Calculated properties

Within r²SCAN, InMnPd2 (space group Fm-3m) is found to have a cell volume V of 259.8 Å³ and a number of atoms in the cell of 16.
AlMoNbNi (space group F-43m) was studied in GGA-PBEsol, where its cell volume V (16 atoms) equals 231.2 Å³.
Within GGA-PBEsol, scandium monosilicate (space group I4_1/amd) is found to have a cell volume V (Z = 4) of 395.0 Å³.
Within GGA-PBEsol, Ge3Hf3MoTc2 (space group Amm2) is found to have a cell volume V (18 atoms) of 292.9 Å³ and a volume per atom of 16.27 Å³.
rutile hafnium dioxide (space group P4_2/mnm) was studied in r²SCAN, where its cell volume V (6 atoms) equals 74.38 Å³ and its volume per atom equals 12.40 Å³.
Within Stillinger-Weber (force field), Cd3SSe2 (space group I-4m2) is found to have a cell volume V of 320.5 Å³ and a number of atoms in the cell of 12.
CsH6Li2N3 (space group Cmcm) was studied in r²SCAN+rVV10, where its cell volume V equals 508.3 Å³, its number of atoms in the cell equals 48 and its volume per atom equals 10.59 Å³.
Ag2Cl2CsI (space group P2_1/m) was studied in GGA-PBEsol, where its cell volume V (12 atoms) equals 380.0 Å³.
Ho5Ir3 (space group P63/mcm) was studied in r²SCAN, where its cell volume V (Z = 2) equals 361.9 Å³.
MgLa2Y (space group P4mm) was studied in LDA, where its cell volume V equals 117.4 Å³ and its number of atoms in the cell equals 4.
Within r²SCAN, IrMg2O6Tc (space group R3) is found to have a cell volume V (hexagonal axes) of 314.4 Å³ and a number of formula units Z of 3.
LaC3O6H3 (space group R3m) was studied in SevenNet-0 (machine-learned potential), where its cell volume V (hexagonal axes, Z = 3) equals 427.3 Å³.
Within BEEF-vdW, Al3Ni2 (space group Immm) is found to have a cell volume V of 134.6 Å³ and a number of formula units Z of 2.
Within r²SCAN+rVV10, magnesium sulphate (space group Cmcm) is found to have a cell volume V of 260.2 Å³, a number of atoms in the cell of 24 and a volume per atom of 10.84 Å³.
Within PET-OMAD-S+D3(BJ) (machine-learned potential), zinc-blende indium(III) phosphide (space group F-43m) is found to have a cell volume V of 197.5 Å³ and a number of formula units Z of 4.
C3In3Sc4Ta2 (space group C2/c) was studied in r²SCAN, where its cell volume V equals 828.0 Å³ and its number of atoms in the cell equals 48.
Ge2SiTeTh2 (space group Amm2) was studied in r²SCAN, where its cell volume V (48 atoms) equals 1190 Å³.
C2FeY2 (space group C2/m) was studied in r²SCAN, where its cell volume V (20 atoms) equals 320.2 Å³.
Within GGA-PBEsol, B4P3Sb (space group P-43m) is found to have a cell volume V of 103.6 Å³ and a number of formula units Z of 1.
Within r²SCAN, rubidium magnesium hydride (space group R-3m) is found to have a cell volume V (hexagonal axes) of 680.2 Å³, a number of formula units Z of 9 and a volume per atom of 15.12 Å³.
Sr5PbGaN3 (space group Pnma) was studied in r²SCAN+rVV10, where its cell volume V equals 931.6 Å³ and its number of atoms in the cell equals 40.
Within r²SCAN+U, Ag2F5KNa2 (space group R3m) is found to have a cell volume V (hexagonal axes) of 426.3 Å³ and a number of atoms in the cell of 30.
Within r²SCAN, Ga4B3P7 (space group Imm2) is found to have a cell volume V of 452.7 Å³ and a number of formula units Z of 2.
In2PSb (space group P-4m2) was studied in GGA-PBEsol, where its cell volume V (4 atoms) equals 118.2 Å³.
Rb2YReN4 (space group Pc) was studied in r²SCAN, where its cell volume V (Z = 2) equals 336.6 Å³.
Within r²SCAN+D4, LiPtTe (space group P-3m1) is found to have a cell volume V (6 atoms) of 123.7 Å³.
Au2SiTe4 (space group I-42m) was studied in r²SCAN+rVV10, where its cell volume V equals 411.0 Å³ and its number of formula units Z equals 2.
AlPSi2 (space group R3m) was studied in r²SCAN+rVV10, where its cell volume V (hexagonal axes, 12 atoms) equals 244.9 Å³.
AlAs2In3N2 (space group Cm) was studied in HSE06, where its cell volume V equals 345.0 Å³ and its number of atoms in the cell equals 16.
caesium auride (space group C2/c) was studied in r²SCAN, where its cell volume V (Z = 16) equals 1274 Å³.
Within r²SCAN, Nb5Mn (space group P4/mmm) is found to have a cell volume V of 100.3 Å³ and a number of formula units Z of 1.
HgMg3O4 (space group P3m1) was studied in SevenNet-l3i5+D3(BJ) (machine-learned potential), where its cell volume V equals 106.9 Å³ and its number of atoms in the cell equals 8.